DFT results

crystal & symmetry & case & functional & result \\
\hline
2H delafossite silver aluminum oxide & - & N-on-O substitution & HSE & transition level above valence band (0/-1) 0.93 eV; transition level below conduction band (0/-1) 1.92 eV \\
RbS3 & P-1 & - & r2SCAN+rVV10 & mean on site force constant (Rb) 29 N/m; mean on site force constant (S) 159 N/m \\
Mg3Y2La & P4/mmm & - & GGA-PBEsol & lowest optical phonon at the zone centre (negative if imaginary) 73.71 cm⁻¹ \\
BaSrZr2O6 & Cmmm & - & r²SCAN & volume 14 Å³ per atom \\